Simulation summary

Crystal & Symmetry & System & Theory & Theoretical E_g [eV] & measured \\
\hline
TiZrS4 & P-3m1 & - & HSE06 & 1.10 & - \\
Nb2Pb4O9 & P6_3/m & on the lattice of Ba4Nb2O9 & LC-ωPBE & 8.51 & - \\
Li2CdGeSe2Te2 & Fmm2 & +1% biaxial strain in the (010) plane & HSE06 & 1.40 & - \\
PbBiO5N & Cm & - & HSE06 & 3.23 & - \\
C5H8F4N2O & C2/c & at 2 GPa & optB88-vdW & 4.28 & - \\
AlPtCoTi & I-4m2 & - & r2SCAN & 0.00 & - \\
Bi4O9B2 & P2_1/c & - & BLYP & 2.80 & band gap 3.02 eV \\
BiCa3P & C2/c & - & r2SCAN+rVV10 & 1.36 & - \\
ZnAu3 & Cmmm & on the lattice of Au3Ag & HSE06 & 0.00 & - \\
RbTeF6 & - & (11-20) surface slab, about 8 Å thick (on the ordered crystal's own axes), with Br for the outermost F & HSE06 & 0.00 & - \\
C13H7Cl3O3 & P-1 & - & HSE06 & 3.12 & - \\
Gd0.125Y0.875TiO3 & Pnma & random substitutional alloy & HSE06 & 2.15 & - \\
palladium diphosphide & C2/c & -0.8% uniaxial strain along [001] & GW (G0W0@r2SCAN) & 0.67 & unstrained PdP2 (C2/c): band gap 0.65 eV \\
C26H30Cl2F2N4O2Pd & P-1 & - & HSE06 & 3.90 & - \\
PtK2P2 & Cmcm & - & HSE06 & 1.18 & - \\
RhNiNa2F8 & Cmmm & - & HSE06 & 1.48 & - \\